{"compound": "BaLa₈Ir₅", "space_group": "C2/m, monoclinic", "system": "193Ir Mössbauer spectroscopy", "method": "r2SCAN", "mean IS (vs. metallic Ir) [mm/s]": 3.34}
{"compound": "Y₂NiAu₃", "space_group": "Pmm2, orthorhombic", "method": "r2SCAN", "hyperbolic window width [eV]": 0.00, "interband ε2 averaged over 800–2500 nm": 27}
{"compound": "YbNi2Zn3", "space_group": "P6/mmm", "method": "r2SCAN", "Yb 5d PDOS at EF (states/eV/Yb atom)": 0.74, "Yb 4f PDOS at EF (states/eV/Yb atom)": 1.01, "Ni 3d PDOS at EF (states/eV/Ni atom)": 0.46, "Zn 3d PDOS at EF (states/eV/Zn atom)": 0.013}
{"compound": "CaAg2GaAl", "space_group": "Imm2", "method": "r2SCAN", "magnitude of the Ga quadrupole coupling constant [MHz]": 3.19, "Ga NQR frequency ν_NQR (highest line) [MHz]": 1.76, "electric field gradient (EFG) Vzz at aluminum nuclei [×10²¹ V/m²]": -0.61, "asymmetry parameter of the electric field gradient at Al": 0.91, "magnitude of the Al quadrupole coupling constant [MHz]": 2.16, "Al NQR frequency ν_NQR (highest line) [MHz]": 0.578}
{"compound": "Mg₃MnH₇", "space_group": "P6₃/mmc, hexagonal", "method": "r2SCAN", "remark": "has imaginary modes", "electronic dielectric constant": 4.63, "refractive index": 2.15, "birefringence δ": 0.065, "reflectivity below the band gap": 0.133, "optical polarizability [Å³ per formula unit]": 12.4, "frequency of the highest polar LO mode [1/cm]": 1763}
{"compound": "6H-silicon carbide(10-10) surface", "space_group": "P6₃mc, hexagonal", "system": "top layer a half-occupied layer of SiC, then SiC", "method": "r2SCAN", "vertical relaxation of surface silicon (negative towards the centre of the slab) [Å]": -0.19, "vertical relaxation of surface carbon (negative towards the centre of the slab) [Å]": -0.16}
{"compound": "bixbyite indium oxide", "system": "Co-on-In substitution (Co_In), position 8a, x/a = 0, y/b = 0, z/c = 0", "method": "HSE06", "remark": "further charges may be stable", "FWHM at 300 K of the luminescence from electron capture by a centre of charge +1 [eV]": 0.50}
{"compound": "Li₆ZnO₄", "space_group": "P4₂/nmc, tetragonal", "system": "temp. 300 K", "method": "r2SCAN", "frequency ω at which the normalized cumulative κL of 100 nm grains reaches 50% [1/cm]": 98, "frequency ω at which the normalized cumulative κL of 100 nm grains reaches 90% [1/cm]": 357}
{"compound": "niobium dioxyfluoride (NbO₂F)", "space_group": "Cc, monoclinic", "method": "r2SCAN shifted to the HSE06 gap", "photon energy hν at the 1 per micron onset of direct absorption [eV]": 4.11, "theoretical E_onset − Eg [eV]": 0.31, "photon energy hν at the 10 per micron onset of direct absorption [eV]": 4.38, "direct absorption coefficient at 589 nm [per μm]": 0.00, "theoretical maximum power conversion efficiency of a 0.5 μm thick solar cell from direct absorption [%]": 0.0}
{"compound": "Lu4Zr3O12", "space_group": "P-1", "method": "r2SCAN+rVV10", "magnetic moment per atom [μ_B/atom]": 0.00}
{"compound": "eulytine-type Bi₄Ge₃O₁₂(110) grown on cubic InP(110)", "method": "r2SCAN+rVV10 with HSE06 band edges", "valence band offset Ev(Bi₄Ge₃O₁₂) − Ev(InP) [eV]": -1.73, "conduction band offset Ec(Bi₄Ge₃O₁₂) − Ec(InP) [eV]": 1.47}
{"compound": "HfTiAs", "space_group": "P4/nmm", "method": "r2SCAN", "electric field gradient (EFG) Vzz at hafnium nuclei [×10²¹ V/m²]": -13.9, "asymmetry parameter of the electric field gradient at Hf": 0.00, "magnitude of the Hf quadrupole coupling constant [MHz]": 1129, "Hf NQR frequency ν_NQR (highest line) [MHz]": 242, "electric field gradient (EFG) Vzz at titanium nuclei [×10²¹ V/m²]": 1.27, "asymmetry parameter of the electric field gradient at Ti": 0.00}
{"compound": "CoSO4", "space_group": "Pnma", "system": "at 600 K", "method": "r2SCAN+U", "κ_lat (a axis) [W/m-K]": 2.0, "phonon thermal conductivity along b [W/m-K]": 1.6, "κph ∥ c [W/m-K]": 1.5}
{"compound": "chalcopyrite copper gallium sulfide", "method": "r2SCAN", "αe": 0.246, "stabilisation energy of the electron polaron [meV]": 10, "e⁻ polaron eff. mass [mₑ]": 0.18, "hole Fröhlich coupling constant": 0.487, "binding energy of the hole polaron [meV]": 20, "average LO phonon energy [meV]": 41}
{"compound": "Sc₆FeGe₂", "space_group": "P-62m, hexagonal", "method": "r2SCAN", "ε″ (interband, 3 eV)": 11, "ε″ (interband, 5 eV)": 8.0}
{"compound": "Ta₂SiGe₃", "space_group": "C2, monoclinic", "method": "PBEsol", "min. optical phonon freq. at Γ (imag. as negative) [1/cm]": 103.2, "λ": 0.572, "electron mean free path at 300 K [nm]": 5.533}
{"compound": "NbSe3", "space_group": "P21/m", "method": "PBEsol", "SC gap [meV]": 0.092, "relative width of the superconducting gap distribution [%]": 200, "London length λL [nm]": 140, "ξ [nm]": 570, "electronic heat capacity coefficient renormalised by electron-phonon coupling [mJ/(K² mol of formula units)]": 2.5, "electronic density of states N(EF) for both spin directions [per eV per atom]": 0.18}
{"compound": "PdPt₆Sb", "space_group": "P4/mmm, tetragonal", "method": "r2SCAN", "Pd 4d PDOS at EF (states/eV/Pd atom)": 1.27, "Pt 5d PDOS at EF (states/eV/Pt atom)": 1.12, "Sb 5s PDOS at EF (states/eV/Sb atom)": 0.29, "Sb 5p PDOS at EF (states/eV/Sb atom)": 0.17}
{"compound": "1T-SnSe2", "space_group": "P-3m1", "system": "+4.5% shear strain between [11-20] and [1-100]", "method": "LDA", "ΔE vs. the undeformed cell [meV atom⁻¹]": 5.991, "shearing stress [GPa]": 1.734}
{"compound": "strontium dialuminate (SrAl₄O₇)", "space_group": "C2/c, monoclinic", "method": "r2SCAN", "stiffness coefficient c11 [GPa]": 184, "stiffness coefficient c12 [GPa]": 71.9, "stiffness coefficient c13 [GPa]": 73.4, "stiffness coefficient c22 [GPa]": 203, "stiffness coefficient c23 [GPa]": 64.4, "stiffness coefficient c33 [GPa]": 218}
{"compound": "GaB₂NAs₂", "space_group": "P3m1, trigonal", "method": "HSE06", "theoretical VBM–CBM gap [eV]": 0.83}
{"compound": "ZrSiC₂", "space_group": "Cm, monoclinic", "method": "AM05", "remark": "doubtful: it includes the strain energy of another functional's geometry", "formation energy [eV per atom]": -0.04}
{"compound": "TaRuPt₄", "space_group": "F-43m, cubic", "method": "HISS", "remark": "without LO-TO splitting", "top zone-centre optical mode [1/cm]": 315}
{"compound": "RbK₂SbCl₆", "space_group": "R3, rhombohedral", "method": "r2SCAN+rVV10", "nearest-neighbour bond length d(Sb–Cl) [Å]": 2.61, "nearest-neighbour bond length d(K–Cl) [Å]": 3.08, "nearest-neighbour bond length d(Rb–Cl) [Å]": 3.17}
{"compound": "CaRh(221) surface", "space_group": "Pm-3m, cubic", "method": "r2SCAN", "WF [eV]": 2.65}
{"compound": "Ba₅Re₃O₁₅Cl", "space_group": "P6₃cm, hexagonal", "system": "K-on-Ba substitution (K_Ba), 6c (0.26, 0, 0.24)", "method": "r2SCAN with HSE06 band edges", "no. of unpaired electrons for defect charge +2": 1, "no. of unpaired electrons for defect charge +1": 0.00, "no. of unpaired electrons for defect charge 0": 1, "no. of unpaired electrons for defect charge -1": 0.00}
{"compound": "Sr₄Ru₃O₁₀", "space_group": "Cmce, orthorhombic", "method": "r2SCAN", "theoretical VBM–CBM gap [eV]": 0.00}
{"compound": "BaSrTa₂O₇(011) surface", "space_group": "Immm, orthorhombic", "system": "top layer a half-occupied layer of Sr, then 2 O", "method": "r2SCAN", "vertical relaxation of surface strontium (negative towards the centre of the slab) [Å]": -0.07}
{"compound": "Sr₈In₂P", "space_group": "C2/m, monoclinic", "method": "r2SCAN", "magnetic moment at the In site [μB]": 0.07, "magnetic moment at the P site [μB]": 0.03}
{"compound": "RbMnF₄·H₂O", "space_group": "C2/c, monoclinic", "method": "r2SCAN+U", "formation energy [eV per atom]": -2.34}
{"compound": "K3Pb2US6", "space_group": "C2/m", "method": "r2SCAN+rVV10", "opposite-spin valence band edge below the VBM [eV]": 0.09, "CBM offset between the two spin channels [eV]": 0.32}
{"compound": "Zr2Si", "space_group": "I4/mcm", "system": "Ru substituting for Si, 1 in 8", "method": "r2SCAN", "substitution energy [eV]": 1.89}